formula & space group & system & method & remark & result \\
\hline
Sr11PbV24O72 & Pm & - & DFT (r2SCAN) & - & density ρ 4.36 g cm⁻³; formation energy with respect to competing phases 1 meV/atom; E$_{coh}$ per atom 5.92 eV per atom \\
orthorhombic Cu$_3$Se$_2$S(110) & #63 & - & DFT (r2SCAN) & - & specific surface energy 0.43 J/m^2 \\
hexagonal Hf$_2$Fe$_3$Si(11$\bar{2}$0) & #194 & - & r2SCAN+rVV10 & - & WF 4.20 eV \\
LaPd4Au & Cmmm & - & DFT (r2SCAN) & - & reflectivity (450 nm) 56 %; reflectivity (550 nm) 60 %; reflectivity (633 nm) 60 %; reflectivity (650 nm) 60 % \\
monoclinic CuZn(SO$_4$)$_2$ & #12 & - & DFT (r2SCAN) & - & stiffness matrix element C$_{44}$ -36.8 GPa; stiffness matrix element C$_{55}$ 49.9 GPa; stiffness matrix element C$_{66}$ 11.5 GPa; stiffness matrix element C$_{15}$ 9.1 GPa; stiffness matrix element C$_{25}$ -4.9 GPa; stiffness matrix element C$_{35}$ 1.7 GPa \\
Cs4K2CuSi2O8 & P42/mnm & - & r2SCAN+U & - & Si-site V$_{zz}$ 2.57 ×10²¹ V/m²; EFG asymmetry (Si) 0.28 \\
amorphous (La$_2$O$_3$)$_{0.391}$(HfO$_2$)$_{0.438}$(Nb$_2$O$_5$)$_{0.172}$ & - & - & r2SCAN+rVV10 & a learned potential made the glass & specific heat capacity in the harmonic approximation at 100 K 0.156 kJ/(kg K); specific heat capacity in the harmonic approximation at 150 K 0.223 kJ/(kg K); specific heat capacity in the harmonic approximation at 200 K 0.273 kJ/(kg K); specific heat capacity in the harmonic approximation at 250 K 0.308 kJ/(kg K); specific heat capacity in the harmonic approximation at 300 K 0.333 kJ/(kg K); specific heat capacity in the harmonic approximation at 400 K 0.365 kJ/(kg K) \\
tetragonal InGaB$_2$N$_4$ & #121 & [001] axis strained uniaxially by -1.6% & DFT (r2SCAN) & - & cell length a 4.109 Å; c 8.693 Å; density ρ 5.933 g cm⁻³; avg. NN distance r$_{NN}$ 1.748 Å; minimum first-shell distance around B 1.666 Å; maximum distance from B to its first-shell neighbors 1.666 Å \\
film of cubic CdS(110) on orthorhombic Sr$_2$Ta$_2$O$_7$(010) & - & - & r2SCAN+rVV10 with HSE06 band edges & - & barrier height for holes going from CdS to Sr$_2$Ta$_2$O$_7$ 2.07 eV; barrier height for electrons going from Sr$_2$Ta$_2$O$_7$ to CdS -0.174 eV \\
triclinic V$_4$O$_5$F$_7$ & #1 & - & hybrid DFT (HSE06) & - & theoretical direct gap E$_g$^dir 2.77 eV \\
Hf3Co2Rh & P4/mmm & - & DFT (r2SCAN) & - & Co-projected spin moment magnitude from a calculation with spin-orbit coupling 1.52 μB; Rh-projected spin moment magnitude from a calculation with spin-orbit coupling 0.27 μB; total spin magnetization with SOC 2.65 μB per formula unit \\
TiAl2 & I41/amd & Li substituting for Ti, 1 in 8 & PET-OMAD-S (machine-learned potential) & - & substitution energy E$_{sub}$ 1.10 eV \\
monoclinic NiPdAu$_2$Bi$_6$ & #14 & - & r2SCAN+rVV10 & - & magnitude of the Pd quadrupole coupling constant 46.7 MHz; highest pure quadrupole resonance frequency of palladium 13.6 MHz \\
monoclinic Cu$_2$In$_2$Se$_3$S & #5 & - & DFT (r2SCAN) & - & minimum copper–sulfur bond distance d$_{min}$ 2.27 Å; minimum copper–selenium bond distance d$_{min}$ 2.43 Å; minimum indium–sulfur bond distance d$_{min}$ 2.52 Å \\
tetragonal CaTiO$_3$ & #99 & - & DFT (r2SCAN) & - & ⟨q$_{Bader}$⟩(Ca) 1.63 e; ⟨q$_{Bader}$⟩(Ti) 2.32 e; ⟨q$_{Bader}$⟩(O) -1.32 e \\
trigonal NiRh$_2$Pd$_2$ & #164 & - & hybrid DFT (HSE06) & - & theoretical VBM–CBM gap 0.00 eV \\